{"compound": "monoclinic Ac₂K₃NpS₆", "space_group": "C2/m", "method": "r²SCAN+rVV10", "K 3p orbital occupancy per atom": 6.0, "DOS-weighted average of E − E_VBM over occupied K 3p states [eV]": -14.01, "Ac 6d orbital occupancy per atom": 1.8, "Ac 5f orbital occupancy per atom": 0.5, "DOS-weighted average of E − E_VBM over occupied Ac 5f states [eV]": -3.02, "Np 6d orbital occupancy per atom": 1.8}
{"compound": "rhombohedral Ag₃F₃O₃Ru", "space_group": "R3", "method": "r2SCAN", "F 2p orbital occupancy per atom": 5.6, "fluorine 2p band centre (filled states only, Fermi level at zero) [eV]": -4.72}
{"compound": "Rh2IrPt9", "space_group": "P4/mmm", "method": "r2SCAN", "Rh 4d orbital occupancy per atom": 8.2, "rhodium 4d band centre (filled states only, Fermi level at zero) [eV]": -2.61, "Ir 5d orbital occupancy per atom": 7.9, "iridium 5d band centre (filled states only, Fermi level at zero) [eV]": -3.19, "Pt 5d orbital occupancy per atom": 8.9, "platinum 5d band centre (filled states only, Fermi level at zero) [eV]": -3.70}
{"compound": "monoclinic Cl₄F₂In₂Nb", "space_group": "C2/m", "method": "r²SCAN+rVV10", "In 5s orbital occupancy per atom": 1.9, "DOS-weighted average of E − E_VBM over occupied In 5s states [eV]": -2.93, "In 5p orbital occupancy per atom": 0.5, "DOS-weighted average of E − E_VBM over occupied In 5p states [eV]": -4.44, "Nb 4d orbital occupancy per atom": 2.9, "DOS-weighted average of E − E_VBM over occupied Nb 4d states [eV]": -4.52}
{"compound": "Cd3Al2Si3O12", "space_group": "Ia-3d", "method": "r2SCAN", "O 2p orbital occupancy per atom": 5.2, "DOS-weighted average of E − E_VBM over occupied O 2p states [eV]": -2.77}
{"compound": "orthorhombic Cu₅La₂Ni₅", "space_group": "Pmmm", "method": "r2SCAN", "Cu 3d orbital occupancy per atom": 9.7, "copper 3d band centre (filled states only, Fermi level at zero) [eV]": -3.31}
{"compound": "double perovskite IrLiNd₂O₆", "method": "r2SCAN", "Nd 5d orbital occupancy per atom": 1.2, "DOS-weighted average of E − E_VBM over occupied Nd 5d states [eV]": -3.94, "Ir 5d orbital occupancy per atom": 6.3, "DOS-weighted average of E − E_VBM over occupied Ir 5d states [eV]": -4.55, "O 2p orbital occupancy per atom": 4.9, "DOS-weighted average of E − E_VBM over occupied O 2p states [eV]": -3.45}
{"compound": "monoclinic C₃Mo₂Sc₄Sn₃", "space_group": "C2/c", "method": "r2SCAN", "Sc 3d orbital occupancy per atom": 1.9, "scandium 3d band centre (filled states only, Fermi level at zero) [eV]": -2.62, "Mo 4d orbital occupancy per atom": 5.1, "molybdenum 4d band centre (filled states only, Fermi level at zero) [eV]": -3.00, "Sn 5s orbital occupancy per atom": 1.5, "tin 5s band centre (filled states only, Fermi level at zero) [eV]": -7.61}
{"compound": "triclinic BrClPaSe₂", "space_group": "P-1", "method": "r²SCAN+rVV10", "Pa 6d orbital occupancy per atom": 2.4, "Pa 5f orbital occupancy per atom": 1.8, "DOS-weighted average of E − E_VBM over occupied Pa 5f states [eV]": -1.52, "Se 4p orbital occupancy per atom": 4.1, "DOS-weighted average of E − E_VBM over occupied Se 4p states [eV]": -3.54, "Br 4p orbital occupancy per atom": 5.2}
{"compound": "monoclinic Bi₂Ir₂TiZr", "space_group": "Pm", "method": "r2SCAN", "Bi 6s orbital occupancy per atom": 1.6, "DOS-weighted average of E − E_VBM over occupied Bi 6s states [eV]": -11.60, "Bi 6p orbital occupancy per atom": 3.5, "DOS-weighted average of E − E_VBM over occupied Bi 6p states [eV]": -3.50}
{"compound": "rhombohedral AgBiO₃", "space_group": "R-3", "method": "r2SCAN", "Ag 4d orbital occupancy per atom": 9.8, "silver 4d band centre (filled states only, Fermi level at zero) [eV]": -1.47, "Bi 6s orbital occupancy per atom": 1.1, "bismuth 6s band centre (filled states only, Fermi level at zero) [eV]": -9.53, "Bi 6p orbital occupancy per atom": 1.1, "bismuth 6p band centre (filled states only, Fermi level at zero) [eV]": -4.71}
{"compound": "tetragonal AlIn₄La₁₅", "space_group": "P4/mmm", "method": "r2SCAN", "In 5p orbital occupancy per atom": 2.1, "indium 5p band centre (filled states only, Fermi level at zero) [eV]": -1.20, "Al 3p orbital occupancy per atom": 2.1, "aluminum 3p band centre (filled states only, Fermi level at zero) [eV]": -1.18}
{"compound": "Mg2Cu6Ga5", "space_group": "Pm-3", "method": "r2SCAN", "Cu 3d orbital occupancy per atom": 9.7, "copper 3d band centre (filled states only, Fermi level at zero) [eV]": -3.63, "Ga 4s orbital occupancy per atom": 1.3, "gallium 4s band centre (filled states only, Fermi level at zero) [eV]": -6.80, "Ga 4p orbital occupancy per atom": 2.7, "gallium 4p band centre (filled states only, Fermi level at zero) [eV]": -3.87}
{"compound": "orthorhombic K₂PdSeTe", "space_group": "Imm2", "method": "r²SCAN+rVV10", "Te 5p orbital occupancy per atom": 4.7, "DOS-weighted average of E − E_VBM over occupied Te 5p states [eV]": -1.97, "Se 4p orbital occupancy per atom": 4.9, "DOS-weighted average of E − E_VBM over occupied Se 4p states [eV]": -1.98}
{"compound": "hexagonal GePd₂", "space_group": "P-62m", "method": "r2SCAN", "Pd 4d orbital occupancy per atom": 9.3, "palladium 4d band centre (filled states only, Fermi level at zero) [eV]": -3.28, "Ge 4s orbital occupancy per atom": 1.4, "germanium 4s band centre (filled states only, Fermi level at zero) [eV]": -9.35, "Ge 4p orbital occupancy per atom": 2.7, "germanium 4p band centre (filled states only, Fermi level at zero) [eV]": -4.17}
{"compound": "Hf2Zn3In", "space_group": "Fmmm", "method": "r2SCAN", "Hf 5d orbital occupancy per atom": 3.5, "hafnium 5d band centre (filled states only, Fermi level at zero) [eV]": -2.01, "Zn 3d orbital occupancy per atom": 9.9, "zinc 3d band centre (filled states only, Fermi level at zero) [eV]": -7.45, "In 5s orbital occupancy per atom": 1.2, "indium 5s band centre (filled states only, Fermi level at zero) [eV]": -6.68}
{"compound": "monoclinic Ag₂S₄SbY", "space_group": "P2/m", "method": "r2SCAN", "S 3p orbital occupancy per atom": 4.8, "DOS-weighted average of E − E_VBM over occupied S 3p states [eV]": -3.51}
{"compound": "orthorhombic HfSbZr", "space_group": "Pnma", "method": "r2SCAN", "Hf 5d orbital occupancy per atom": 3.3, "hafnium 5d band centre (filled states only, Fermi level at zero) [eV]": -1.68, "Zr 4d orbital occupancy per atom": 3.2, "zirconium 4d band centre (filled states only, Fermi level at zero) [eV]": -1.72, "Sb 5s orbital occupancy per atom": 1.4, "antimony 5s band centre (filled states only, Fermi level at zero) [eV]": -10.35}
{"compound": "trigonal Bi₂Sn₂Te₅", "space_group": "P-3m1", "method": "r²SCAN+rVV10", "Te 5s orbital occupancy per atom": 1.8, "DOS-weighted average of E − E_VBM over occupied Te 5s states [eV]": -11.20, "Te 5p orbital occupancy per atom": 4.3, "DOS-weighted average of E − E_VBM over occupied Te 5p states [eV]": -2.68}
{"compound": "monoclinic CaCrO₃", "space_group": "C2/c", "method": "r²SCAN+U", "Cr 3d orbital occupancy per atom": 4.0, "DOS-weighted average of E − E_VBM over occupied Cr 3d states [eV]": -3.62, "O 2p orbital occupancy per atom": 5.0, "DOS-weighted average of E − E_VBM over occupied O 2p states [eV]": -3.25}
{"compound": "tetragonal GdGeOs₂Si", "space_group": "I4mm", "method": "r2SCAN", "Gd 5d orbital occupancy per atom": 2.1, "gadolinium 5d band centre (filled states only, Fermi level at zero) [eV]": -2.91, "Gd 4f orbital occupancy per atom": 7.1, "gadolinium 4f band centre (filled states only, Fermi level at zero) [eV]": -5.20, "Os 5d orbital occupancy per atom": 7.2, "osmium 5d band centre (filled states only, Fermi level at zero) [eV]": -2.58}
{"compound": "trigonal Ca₂PtZn₆", "space_group": "P-3m1", "method": "r2SCAN", "Pt 5d orbital occupancy per atom": 9.4, "platinum 5d band centre (filled states only, Fermi level at zero) [eV]": -3.33, "Zn 3d orbital occupancy per atom": 10, "zinc 3d band centre (filled states only, Fermi level at zero) [eV]": -7.55}
{"compound": "rhombohedral Cu₃LuPt₂", "space_group": "R3m", "method": "r2SCAN", "Cu 3d orbital occupancy per atom": 9.7, "copper 3d band centre (filled states only, Fermi level at zero) [eV]": -3.08}
{"compound": "NiRh6Pt", "space_group": "P4/mmm", "method": "r2SCAN", "Ni 3d orbital occupancy per atom": 8.7, "nickel 3d band centre (filled states only, Fermi level at zero) [eV]": -2.29, "Rh 4d orbital occupancy per atom": 8.2, "rhodium 4d band centre (filled states only, Fermi level at zero) [eV]": -2.97, "Pt 5d orbital occupancy per atom": 8.8, "platinum 5d band centre (filled states only, Fermi level at zero) [eV]": -3.92}